First-principles data

DFT-r2SCAN predicts that monoclinic ordered PbZr<sub>0.6</sub>Ti<sub>0.4</sub>O<sub>3</sub> (Cm, #8) has a crystal density of 7.89 g cm⁻³.
DFT-r2SCAN gives LaNi3PdB (P6/mmm) a lightness (L*) of 80, a redness (a*) of -5, a CIE 1976 b* coordinate of 3 and a C*<sub>ab</sub> of 6.
r²SCAN+rVV10 gives C14H18 (P21/c) a m<sub>e</sub>* at 16° from a of 1.1 m_0, an electron effective mass along the b axis of 2.0 m_0 and a m<sub>e</sub>* (16° from c*) of 2.3 m_0.
HSE06+SOC predicts that triclinic As<sub>2</sub>Te<sub>2</sub>S (P-1, #2) has an intrinsic carrier density at 600 K of 6.1e+16 cm^-3 and an intrinsic carrier density at 900 K of 1.4e+18 cm^-3.